First-principles data

[r²SCAN] Ba₇Pt₃ intermetallic (space group P6₃mc): DOS at E_F with SOC = 0.67 per eV per atom
[r²SCAN] CLu₂Te (space group P6₃/mmc): DOS at E_F with SOC = 0.12 per eV per atom
[r²SCAN] Ca₂PtIn₃ intermetallic (space group P6₃/mmc): DOS at E_F with SOC = 0.31 per eV per atom
[r²SCAN+rVV10] TlPdPuSe3 (space group Cmcm): DOS at E_F with SOC = 0.56 per eV per atom
[r²SCAN] lanthanum palladium gold antimonide La₂Pd₃AuSb₄ (space group P4̄m2): DOS at E_F with SOC = 0.33 per eV per atom
[r²SCAN] Hf₂IrAl₈ intermetallic (space group P4/mmm): DOS at E_F with SOC = 0.33 per eV per atom, cohesive energy with SOC = 4.83 eV/atom
[r²SCAN] Ti4PtC2 (space group Cmcm): DOS at E_F with SOC = 0.45 per eV per atom, cohesive energy with SOC = 6.47 eV/atom
[r²SCAN] Mg₅Pt₆In intermetallic (space group Immm): DOS at E_F with SOC = 0.20 per eV per atom
[r²SCAN] barium lanthanum tin oxide Ba₄LaSn₃O₁₂ (space group Im3̄m): DOS at E_F with SOC = 0.47 per eV per atom
[r²SCAN] Hf₂PdGa intermetallic (space group Amm2): DOS at E_F with SOC = 0.79 per eV per atom
[r²SCAN] BaIrZn₂ intermetallic (space group Cmcm): DOS at E_F with SOC = 0.68 per eV per atom
[r²SCAN] calcium gold germanide Ca₂AuGe₃ (space group Fddd): DOS at E_F with SOC = 0.16 per eV per atom
[r²SCAN] LaNiPtZn (space group R3m): DOS at E_F with SOC = 0.50 per eV per atom, cohesive energy with SOC = 4.43 eV/atom
[r²SCAN] Pd₉Pt₂Zn intermetallic (space group P4/mmm): DOS at E_F with SOC = 1.38 per eV per atom
[r²SCAN] Ta₂Al₃ intermetallic (space group C2/m): DOS at E_F with SOC = 0.39 per eV per atom, cohesive energy with SOC = 5.43 eV/atom
[r²SCAN] La₅Rh₂Pt₂ intermetallic (space group Cmce): DOS at E_F with SOC = 0.49 per eV per atom, cohesive energy with SOC = 5.36 eV/atom
[r²SCAN] Pd₂PtGa intermetallic (space group Fmmm): DOS at E_F with SOC = 0.57 per eV per atom
[r²SCAN] gadolinium osmium boride GdOsB₄ (space group Pbam): DOS at E_F with SOC = 0.14 per eV per atom
[r²SCAN+rVV10] barium palladium antimonide Ba₃Pd₂Sb₃ (space group Cmcm): DOS at E_F with SOC = 0.42 per eV per atom
[r²SCAN] SrAuAl₄ intermetallic (space group Cmcm): DOS at E_F with SOC = 0.27 per eV per atom
[r²SCAN] niobium aluminum antimonide Nb₅Al₂Sb (space group I4/mcm): DOS at E_F with SOC = 0.28 per eV per atom
[r²SCAN+rVV10] barium tin antimonide Ba₃Sn₂Sb₄ (space group C2/m): DOS at E_F with SOC = 0.21 per eV per atom
[r²SCAN] Fe₂Rh₅Ir₅ intermetallic (space group P1̄): DOS at E_F with SOC = 0.92 per eV per atom, cohesive energy with SOC = 5.70 eV/atom
[r²SCAN] MgHf₂Pd₉ intermetallic (space group P4/mmm): DOS at E_F with SOC = 0.42 per eV per atom
[r²SCAN+rVV10] thallium antimonide TlSb (space group C2/m): DOS at E_F with SOC = 0.33 per eV per atom
[r²SCAN] TiFePt₁₄ intermetallic (space group P4/mmm): DOS at E_F with SOC = 1.04 per eV per atom, cohesive energy with SOC = 5.39 eV/atom
[r²SCAN] Mg₄Pd₇Au intermetallic (space group P1̄): DOS at E_F with SOC = 0.36 per eV per atom
[r²SCAN] Nb₂VIr intermetallic (space group Ama2): DOS at E_F with SOC = 0.57 per eV per atom, cohesive energy with SOC = 6.41 eV/atom
[r²SCAN] Sc₄Ni₃Pt intermetallic (space group R3̄m): DOS at E_F with SOC = 0.67 per eV per atom, cohesive energy with SOC = 5.04 eV/atom
[r²SCAN] YScIr₄ intermetallic (space group F4̄3m): DOS at E_F with SOC = 0.73 per eV per atom, cohesive energy with SOC = 6.45 eV/atom
[r²SCAN] HfTi2Au6 (space group C2/m): DOS at E_F with SOC = 0.65 per eV per atom
[r²SCAN] SrMgAu10 (space group Pmmm): DOS at E_F with SOC = 0.27 per eV per atom